With r²SCAN+rVV10, we obtain for BaO·2H2O (P4mm) a density of 4.31 g/cm³, an energy above competing phases of 98 meV/atom and a cohesive energy of 4.07 eV/atom. In the lab, Ba(OH)2(H2O) (phase not stated) shows a density of 3.743 g/cm³ (powder, relative density).
Calculations on Ba3SnO3Te (P63mc) with r²SCAN yield a density of 5.33 g/cm³, an energy above competing phases of 88 meV/atom and a cohesive energy of 4.82 eV/atom.
With r²SCAN+rVV10, we obtain for GdCl3 (P63/m) a density of 4.58 g/cm³, an energy above competing phases of -462 meV/atom and a cohesive energy of 4.75 eV/atom. Experiment gives it a density of 4.52 g/cm³ (hexagonal, 273 K).
Calculations on PtPb4 (P4/nbm) with r²SCAN yield a density of 12.33 g/cm³, an energy above competing phases of -34 meV/atom, a cohesive energy of 3.56 eV/atom and a states at Fermi level of 0.47 per eV per atom.
Calculations on ordered K0.5Li0.5MgH3 (P-31m) with r²SCAN yield a density of 1.19 g/cm³, an energy above competing phases of 22 meV/atom and a cohesive energy of 2.32 eV/atom.
Calculations on BiTaO4 (P-1) with r²SCAN yield a density of 9.23 g/cm³, an energy above competing phases of 9 meV/atom and a cohesive energy of 6.02 eV/atom. Experiment gives BiTaO4 (phase not stated) a density of 9.149 g/cm³ (from XRD lattice parameters).
Calculations on Cs2TeBr6 (P-3m1) with r²SCAN yield a density of 4.26 g/cm³, an energy above competing phases of 27 meV/atom and a cohesive energy of 2.51 eV/atom.
Calculations on K2NiF4-type Ba2ZrS4 with r²SCAN yield a density of 4.18 g/cm³ and a cohesive energy of 5.31 eV/atom.
With r²SCAN, we obtain for Ti3MnN (Pm-3m) a density of 5.07 g/cm³, an energy above competing phases of 37 meV/atom, a cohesive energy of 5.30 eV/atom and a states at Fermi level of 0.52 per eV per atom.
With PBEsol, we obtain for CsCl-type TiRu (+1% biaxial strain in the (110) plane) a density of 8.652 g/cm³, a mean distance to the nearest neighbour of 2.632 Å, a shortest distance from Ru to its first shell of neighbours of 2.632 Å, a longest distance from Ru to its first shell of neighbours of 2.664 Å and a strain normal to the (110) plane of -0.861 %.
With PBE, we obtain for RbAlF4 (I41/a) a density of 2.81 g/cm³ and a cohesive energy of 4.80 eV/atom.
Calculations on Ba2YPaO6 (Fm-3m) with r²SCAN yield a density of 6.73 g/cm³, an energy above competing phases of 33 meV/atom and a cohesive energy of 6.77 eV/atom.
With PBE, we obtain for K2Ni3As4 (Fmmm) a density of 4.40 g/cm³, an energy above competing phases of 76 meV/atom, a cohesive energy of 3.41 eV/atom and a states at Fermi level of 0.273 per eV per atom.
With r²SCAN, we obtain for Cs4MgZnO4 (I222) a density of 4.98 g/cm³ and a cohesive energy of 3.33 eV/atom.
Calculations on ordered Cd0.5Mg0.5S0.5Se0.5 (R3m) with PBEsol yield a density of 4.055 g/cm³, a mean distance to the nearest neighbour of 2.494 Å, a lattice constant a of 4.164 Å, a lattice constant c of 20.27 Å and a mean distance from the Mg site to its 4 nearest neighbours of 2.525 Å.
With r²SCAN+U, we obtain for CsCoFeO4 (I-4) a density of 3.70 g/cm³ and an energy above competing phases of 61 meV/atom.
With optB86b-vdW, we obtain for PbBr2 (Fm-3m) a density of 6.18 g/cm³ and an energy above competing phases of 46 meV/atom. Experiment gives PbBr2 (Pnma) a density of 6.66 g/cm³ (298 K).
Calculations on YSiF7 (P21) with r²SCAN yield a density of 3.73 g/cm³, an energy above competing phases of 10 meV/atom and a cohesive energy of 5.55 eV/atom.
With r²SCAN+U, we obtain for NiCrO4 (Cmcm) a density of 4.18 g/cm³ and an energy above competing phases of -110 meV/atom.
Calculations on K2Ca(TeO3)2 (R-3m) with r²SCAN yield a density of 3.85 g/cm³, an energy above competing phases of 32 meV/atom and a cohesive energy of 4.14 eV/atom.
With r²SCAN, we obtain for ZnSiSbAs (Cc) a density of 4.96 g/cm³, an energy above competing phases of 42 meV/atom and a cohesive energy of 3.02 eV/atom.
Calculations on Zr5CuSb3 (P63/mcm) with r²SCAN yield a density of 7.86 g/cm³, a cohesive energy of 5.22 eV/atom and a states at Fermi level of 0.48 per eV per atom.
With r²SCAN+U+rVV10, we obtain for Ni(OH)2 (Pmn21) a density of 4.19 g/cm³ and an energy above competing phases of 43 meV/atom. Measurements on Ni(OH)2 (theophrastite, P-3m1) find a density of 3.95 g/cm³ (calculated from X-ray cell).
With rev-vdW-DF2, we obtain for Ca2InSbTe4 (Cmmm) a density of 5.33 g/cm³, an energy above competing phases of 18 meV/atom and a states at Fermi level of 0.00 per eV per atom.